DFT results

K2UNpS4 (P2/m); r2SCAN+rVV10; shortest U–S bond length 2.82 Å; shortest Np–S bond length 2.83 Å; shortest K–S bond length 3.18 Å
AgTlTe (Cmcm); r2SCAN; theoretical density 8.462 g/cc; average nearest-neighbour interatomic distance 3.092 Å; unit cell dimension a 4.629 Å; b-axis lattice constant 15.68 Å; cell length c 4.755 Å; shortest interatomic distance involving Ag 2.922 Å
cubic MnCo4In (F-43m, cubic); r2SCAN; imaginary part of the interband dielectric function at 0.5 eV 135; imaginary part of the interband dielectric function at 0.75 eV 46; imaginary part of the interband dielectric function at 1 eV 28; imaginary part of the interband dielectric function at 1.25 eV 23; imaginary part of the interband dielectric function at 1.5 eV 15; imaginary part of the interband dielectric function at 2 eV 17
(010) monoclinic Cu2SiTe3 surface (Cc, monoclinic), 6.2 Å film; PBEsol; surface energy σ 0.3 J m⁻²
tetragonal Al3NbMo4 (P4/mmm, tetragonal); PBEsol; electronic DOS in a window of about ±0.2 eV centered on the Fermi energy 0.663 states/eV per atom
hexagonal LaGa3 (P6_3/mmc, hexagonal); r2SCAN; imaginary part of the interband dielectric function at 3 eV 13; imaginary part of the interband dielectric function at 5 eV 11
monoclinic Na4HoNp3N8 (C2/m, monoclinic); r2SCAN; shortest Np–N bond length 2.10 Å; shortest Ho–N bond length 2.34 Å; shortest Na–N bond length 2.53 Å
tetragonal La2RuRh3As4 (P-4m2, tetragonal); r2SCAN; unsigned quadrupole coupling constant (QCC) of Ru 62.7 MHz; highest-frequency Ru NQR line 18.8 MHz
triclinic Cu2ZnSnSe3S (P1, triclinic), N_S defect, in the growth that favours it most; r2SCAN with HSE06 band edges; formation energy at the VBM for charge state 0 2.98 eV; formation energy at the VBM for charge state -1 3.02 eV
monoclinic CaCu (P2_1/m, monoclinic); r2SCAN; electronic density of states at the Fermi level N(E_F) 0.48 per eV per atom
Ge3AsTe4 (Imm2); r2SCAN+rVV10; ρλ along the worst axis 22.2 ×10⁻¹⁶ Ω m²
Rb2AgVS4 (Fddd); r2SCAN; theoretical density 3.33 g/cc; decomposition energy (negative if stable) -30 meV/atom; cohesive energy E_c 3.74 eV atom⁻¹
orthorhombic La2HfO4 (Cmce, orthorhombic); r2SCAN; theoretical density 7.14 g/cc; decomposition energy (negative if stable) 109 meV/atom; cohesive energy E_c 7.03 eV atom⁻¹
α-quartz SiO2 (P3221), Ge on Si's site next to Sn on Si's site; HSE06 (remark: the host may rearrange around Ge_Si–Sn_Si(-2); a lower state of Ge_Si–Sn_Si(-2) may be missing; shallow levels aren't counted); lowest stable charge state -2 e
orthorhombic ErNiC2 (Amm2, orthorhombic); r2SCAN; number of electrons in occupied 5d states per Er atom 2.0; band center ε_5d − E_F of occupied Er states -4.36 eV; number of electrons in occupied 3d states per Ni atom 8.7; band center ε_3d − E_F of occupied Ni states -3.00 eV; number of electrons in occupied 2p states per C atom 3.3; band center ε_2p − E_F of occupied C states -5.77 eV
monoclinic ordered Sc0.6In0.4N (C2/m, monoclinic); PBEsol; electron effective mass m* 0.47 m₀
trigonal HfReS2Se2 (P-3m1, trigonal); rVV10; average volume per atom 22 Å³/atom
cubic Cr4GeTe8 (F-43m, cubic); r2SCAN+rVV10; net magnetic moment μ 0.9 μ_B/atom
monoclinic Cs4Np3Si4O17 (C2/m, monoclinic); r2SCAN+U; average partial charge on cesium by Bader partitioning 0.89 e; average partial charge on neptunium by Bader partitioning 2.76 e; average partial charge on silicon by Bader partitioning 3.31 e; average partial charge on oxygen by Bader partitioning -1.48 e
Ti2FeRu2Rh3B2 (Pbam); r2SCAN; V_zz(Ru) 2.07 ×10²¹ V/m²; asymmetry parameter of the electric field gradient at Ru 0.58; unsigned quadrupole coupling constant (QCC) of Ru 23.1 MHz; highest-frequency Ru NQR line 6.55 MHz; V_zz(B) 0.37 ×10²¹ V/m²; asymmetry parameter of the electric field gradient at B 0.40
tetragonal Ni12GaSb3 (P4/mmm, tetragonal); r2SCAN; real permittivity ε′ at 633 nm -12; imaginary part of the dielectric function at 633 nm 22
cubic TlI (Fm-3m, cubic); AMSET (on r2SCAN's bands); electron mobility (μ_e) in the PD 28.1 cm2/V·s; mobility μ_p of holes in the photodiode material 20.2 cm2/V·s
rhombohedral Cr4PuS8 (R-3m, rhombohedral); r2SCAN; net magnetic moment μ 0.8 μ_B/atom
skutterudite CoP3; r2SCAN+SOC (remark: The undoped crystal's own electrons and holes change the coefficient by 10 μV/K or more up to 10¹⁹ per cm³ at 300 K, up to 10¹⁹ at 600 K and up to 10²⁰ at 900 K, and the second set's often at heavier doping and lower temperature too. Those values hang on the overlap, and on giving electrons and holes the same relaxation time. r2SCAN can close a real gap. HSE06 gives these bands a gap of 0.17 eV); ratio of electrical conductivity to relaxation time at room temperature without doping 2.9 ×10¹⁸ per Ω m s; ratio of electrical conductivity to relaxation time at 600 K without doping 5.7 ×10¹⁸ per Ω m s; ratio of electrical conductivity to relaxation time at 900 K without doping 8.9 ×10¹⁸ per Ω m s
cubic TiRhCuGa (F-43m, cubic); BEEF-vdW; softest optical mode frequency at q = 0 (negative if unstable) 113.2 cm⁻¹
Li2TlGaTe4 (I-4), -1% uniaxial strain along [001]; PET-OMat-S (machine-learned potential); average volume per atom 33 Å³/atom
rock-salt TiC, +2% uniaxial strain along [111], other dimensions held; HSE06 (remark: without LO-TO splitting); highest optical phonon frequency at Γ 516 cm⁻¹
tetragonal Ga2Al4P3Sb3 (P-4m2, tetragonal), -2.4% biaxial strain in the (001) plane; HSE06; electron effective mass m* 0.27 m₀
tetragonal Hf4CoZn3 (P4/mmm, tetragonal); r2SCAN; spectral reflectance R(λ) at 450 nm 50 %; spectral reflectance R(λ) at 550 nm 54 %; spectral reflectance R(λ) at 633 nm 55 %; spectral reflectance R(λ) at 650 nm 55 %
Mg3In4 (I4/mmm); r2SCAN; number of electrons in occupied 5s states per In atom 1.4; band center ε_5s − E_F of occupied In states -5.17 eV; number of electrons in occupied 5p states per In atom 2.4; band center ε_5p − E_F of occupied In states -3.13 eV
orthorhombic CaLaPtAg (Amm2, orthorhombic); r2SCAN; unscreened free-carrier plasma energy ħω_p 3.75 eV; smallest eigenvalue of the unscreened plasma frequency tensor 3.25 eV; lowest plasmon energy 11.03 eV; Q_LSP (−ε′/ε″) at 633 nm 0.14; α_s (opaque sample) 44 %; daylight transmission at 10 nm thickness 38 %
rhombohedral Sr3LuRhO6 (R-3c, rhombohedral); r2SCAN; electron DOS effective mass 15 m₀; conduction band effective density of states N_c at room temperature 1.5e+21 cm⁻³; energy offset of the second conduction band from the first 0.00 eV; hole effective mass 2.3 m₀; m_h* (DOS) 2.5 m₀; effective density of states for holes at room temperature 9.9e+19 cm⁻³